We ran r2SCAN meta-GGA on LaMgSi (I4/mmm) and found that its total moment μ<sub>tot</sub> is 0.00 μB per formula unit. When HfTi2N4 (R-3m) is calculated with r2SCAN meta-GGA, the total moment μ<sub>tot</sub> is 0.00 μB per formula unit. We ran r2SCAN+rVV10 on LiCrGeS3 (P21/m) and found that its total moment μ<sub>tot</sub> is 0.00 μB per formula unit. When K<sub>2</sub>SrNi<sub>2</sub>S<sub>4</sub> (C2/m) is calculated with BEEF-vdW (remark: another spin order may be lower), the total moment μ<sub>tot</sub> is 2.73 μB per formula unit. When LaMnRhGe<sub>2</sub> (I-4m2) is calculated with r2SCAN meta-GGA, the total moment μ<sub>tot</sub> is 0.00 μB per formula unit. When MnIn2SnI6 (R3) is calculated with r2SCAN+U+rVV10, the total moment μ<sub>tot</sub> is 0.00 μB per formula unit. When BiCrF<sub>6</sub> (R-3) is calculated with r2SCAN50, the total moment μ<sub>tot</sub> is 3.00 μB per formula unit. When Sr2Ni2GeP (P21) is calculated with r2SCAN meta-GGA, the total moment μ<sub>tot</sub> is 0.00 μB per formula unit. When yttrium monoxide (Fm-3m) is calculated with r2SCAN+rVV10, the total moment μ<sub>tot</sub> is 0.00 μB per formula unit. We ran r2SCAN meta-GGA on Zn<sub>2</sub>(SO<sub>4</sub>)S (C2/m) and found that its total moment μ<sub>tot</sub> is 0.00 μB per formula unit. We ran r2SCAN meta-GGA on IrSbFe₂O₆ (No. 36) (remark: another spin order may be lower) and found that its total moment μ<sub>tot</sub> is 8.53 μB per formula unit. We ran r2SCAN meta-GGA on Hf<sub>4</sub>C<sub>3</sub>O (Cmmm) and found that its total moment μ<sub>tot</sub> is 0.00 μB per formula unit. We ran r2SCAN meta-GGA on Cu2WO5 (C2/m) and found that its total moment μ<sub>tot</sub> is 0.00 μB per formula unit. We ran r2SCAN+D3(BJ)+SOC on TiTe2 (Pa-3) (remark: another spin order may be lower) and found that its total moment μ<sub>tot</sub> is 1.97 μB per formula unit. When RuO2 (Pa-3) is calculated with DFT (PBEsol), the total moment μ<sub>tot</sub> is 0.00 μB per formula unit. When In<sub>4</sub>Si (P-3m1) is calculated with r2SCAN meta-GGA, the total moment μ<sub>tot</sub> is 0.00 μB per formula unit. When Zn<sub>2</sub>SnSe<sub>4</sub> (I-4) is calculated with r2SCAN meta-GGA, the total moment μ<sub>tot</sub> is 0.00 μB per formula unit. We ran r2SCAN meta-GGA on K<sub>2</sub>MnS<sub>2</sub> (P4<sub>2</sub>/mcm) and found that its total moment μ<sub>tot</sub> is 0.00 μB per formula unit. When Co<sub>3</sub>Ni<sub>3</sub>Cu (P6<sub>3</sub>/m) is calculated with DFT (PBEsol), the total moment μ<sub>tot</sub> is 6.87 μB per formula unit. When ScCrHfO5 (Cc) is calculated with DFT (PBE), the total moment μ<sub>tot</sub> is 0.00 μB per formula unit. When Rh2As (Pnma) is calculated with r2SCAN meta-GGA, the total moment μ<sub>tot</sub> is 0.00 μB per formula unit. We ran DFT (PBE) on Rb<sub>2</sub>CoSe<sub>2</sub> (Ibam) (remark: not the ground state) and found that its total moment μ<sub>tot</sub> is 3.00 μB per formula unit. When Na2CdUS4 (P2/m) is calculated with r2SCAN meta-GGA, the total moment μ<sub>tot</sub> is 2.0 μB per formula unit. When PbRuO3 (I4/mcm) is calculated with DFT (PBEsol) (remark: another spin order may be lower), the total moment μ<sub>tot</sub> is 1.26 μB per formula unit.